First-principles data

Within r2SCAN, ScNiON (P4/mmm) is found to have a Pugh's ductility index (B/G) of 1.54, a longitudinal speed of sound of 8.49 km s⁻¹, a transverse sound velocity of 5.01 km s⁻¹, a vm of 5.55 km s⁻¹, a Debye temperature (ΘD) of 761 K and a lower limit of lattice thermal conductivity of 2.2 W/(m·K).
Within PBEsol, Ga4P3As (Pmm2) is found to have a calculated minimum vertical band gap of 1.338 eV.
MnBeSi2O6 (C2/c) was studied in r2SCAN+U, where its magnetization M equals 0.00 Bohr magnetons per atom.
Within r2SCAN+U, brannerite-type manganese metavanadate (at 300 K) is found to have a median group velocity of heat-carrying phonons along the direction of highest thermal conductivity of 2.8 km s⁻¹ and a median phonon scattering time for heat-carrying modes in the direction of best heat conduction of 1.2 ps.
sulvanite Cu3VS4 (P-43m) (at 600 K) was studied in r2SCAN, where its frequency below which phonons contribute 50% of κL in 100 nm grains equals 50 cm^-1 and its frequency below which phonons contribute 90% of κL in 100 nm grains equals 80 cm^-1.
InGeNbO6 (P42nm) was studied in r2SCAN (remark: signs depend on the cell's orientation), where its piezoelectric strain coefficient d15 equals 6.8 pC/N, its piezoelectric strain coefficient d31 equals 1.0 pC/N and its piezoelectric strain coefficient d33 equals 0.4 pC/N.
Hg11Ga4P4Cl16 (C2/m) was studied in r2SCAN+rVV10, where its energy spacing of the two uppermost valence bands equals 0.60 eV.
rubidium indium thallium selenide (RbIn2TlSe4) (P-6m2) (+2% biaxial strain in the (10-10) plane) was studied in PBEsol, where its lowest zone-center optical phonon frequency (negative if imaginary) equals 30.39 cm^-1.
Within r2SCAN, Sc2Pd2Ga intermetallic (Immm) is found to have a spectral width of the indefinite-permittivity range of 0.00 eV and a ⟨ε2^inter⟩ (800–2500 nm) of 27.
Within r2SCAN+rVV10, Ca2TeAt2 (P-3m1) is found to have a mean Bader effective charge QB of Ca of 1.48 e, a mean Bader effective charge QB of Te of -1.49 e and a mean Bader effective charge QB of At of -0.74 e.
Within r2SCAN, Ti3Ni4Zn2 (P-3m1) is found to have a stiffness matrix element C11 of 276 GPa, a stiffness matrix element C12 of 123 GPa, a stiffness matrix element C13 of 94.9 GPa, a stiffness matrix element C33 of 299 GPa, a stiffness matrix element C44 of 35.1 GPa and a stiffness matrix element C14 of -32.0 GPa.
Mn10Ge3Si3 (P-62m) was studied in PBEsol+DMFT at 600 K with a fixed double counting, where its proportion of states on the magnetic ions at the poorer edge of the DMFT band gap, defined as 0 if the gap is absent or set by a broad band equals 0.00 %.
MgAlBO4 (Pnma) was studied in harmonic phonons in HSE06 (as a correction to r2SCAN's), where its mean phonon wavenumber at the HSE06 level equals 550.8 cm^-1, its vibrational zero-point energy (ZPE) with the HSE06 hybrid functional equals 102.4 meV atom⁻¹, its lowest phonon frequency at cell-doubling wavevectors (HSE06, negative if imaginary) equals 86 cm^-1 and its upper limit of the HSE06 phonon spectrum equals 1235 cm^-1.
Within r2SCAN, Ag2Au5Zn2In intermetallic (P4/mbm) is found to have a reflectance at 450 nm of 74 %, a reflectance at 550 nm of 81 %, a reflectance at 633 nm of 80 % and a reflectance at 650 nm of 81 %.
An Ag vacancy (V_Ag) in lanthanum silver oxide (La3AgO6) (P2/m) (in equilibrium with the phases into which the crystal would decompose) was studied in r2SCAN with HSE06 band edges, where its energy of formation for net charge +3 with the electron chemical potential at the VBM equals -0.68 eV, its energy of formation for net charge +2 with the electron chemical potential at the VBM equals 0.33 eV, its energy of formation for net charge 0 with the electron chemical potential at the VBM equals 3.08 eV, its energy of formation for net charge -1 with the electron chemical potential at the VBM equals 4.56 eV, its energy of formation for net charge -2 with the electron chemical potential at the VBM equals 6.67 eV and its energy of formation for net charge -3 with the electron chemical potential at the VBM equals 7.92 eV.
gold gallium aluminum antimonide (AuGa4AlSb6) (P3m1) was studied in PET-OMAD-S (machine-learned potential), where its polycrystalline shear modulus in the Voigt-Reuss-Hill approximation equals 15.32 GPa, its VRH-averaged elastic modulus E equals 41.73 GPa, its elastic constant C11 equals 78.27 GPa, its elastic constant C12 equals 33.59 GPa, its elastic constant C13 equals 36.48 GPa and its elastic constant C33 equals 85.26 GPa.
potassium barium iron oxide (KBaFeO3) (Cmce) (at 300 K) was studied in r2SCAN+U, where its lattice thermal conductivity (κl) along [100] equals 1.4 W/(m·K), its LTC along the b-axis equals 1.0 W/(m·K) and its lattice thermal conductivity along the c axis equals 0.98 W/(m·K).
beta-MnO2 (P42/mnm) was studied in PBEsol+DMFT, where its maximum long-time d-shell magnetic moment in the paramagnetic phase equals 2.901 μB and its largest instantaneous d-shell magnetic moment equals 3.107 μB.
Within r2SCAN-L, a neutral Ag vacancy in PtPd2Ag3 (P-3m1) (36-atom cell) is found to have an electronic DOS in a window of about ±0.4 eV centered on the Fermi energy of 0.703 states/eV per atom.
Within r2SCAN, Ba4IrGa intermetallic (C2/c) is found to have a bulk modulus B of 18.0 GPa.
The (0001) surface of Ba3YIr2O9 (P63/mmc) (ending in Ir over BaO3) was studied in r2SCAN, where its work function equals 4.58 eV.
La8CoIrPt2 intermetallic (P2/m) was studied in r2SCAN, where its resistivity–mean free path product along the worst axis equals 39.5 ×10⁻¹⁶ Ω m².
Within PBEsol, Ta2TiMoP4 (Pmm2) is found to have a lowest zone-center optical phonon frequency (negative if imaginary) of 121.1 cm^-1.
Within r2SCAN + SOC, positive charge carriers (holes) in lanthanum gold antimonide (La3Au3Sb4) (I-43d) (remark: The undoped crystal's own electrons and holes change the coefficient by 10 μV/K or more up to 10¹⁸ per cm³ at 600 K and up to 10¹⁹ at 900 K, and the second set's often at heavier doping and lower temperature too. Those values, of which some even have their sign reversed, hang on the gap, and on giving electrons and holes the same relaxation time. r2SCAN usually makes a gap too narrow. HSE06 gives these bands a gap of 0.77 eV) is found to have a Seebeck coefficient at 300 K and a carrier concentration of 1e+18 cm⁻³ of 599 uV/K, a Seebeck coefficient at 300 K and a carrier concentration of 1e+19 cm⁻³ of 402 uV/K, a Seebeck coefficient at 300 K and a carrier concentration of 1e+20 cm⁻³ of 211 uV/K and a Seebeck coefficient at 300 K and a carrier concentration of 1e+21 cm⁻³ of 72 uV/K.